Simulation summary

Pb₂Mn₃O₈ [C2/m, No. 12]
functional: r2SCAN+U+rVV10
hole eff. mass (in-plane): 2.9 m_e
density-of-states mass m_d* for holes: 2.2 m_e
VB effective density of states at 300 K: 8.3e+19 cm⁻³
energy separation to the next valence band of the same spin: 0.31 eV
energy offset to the valence-band maximum of the other spin channel: 0.02 eV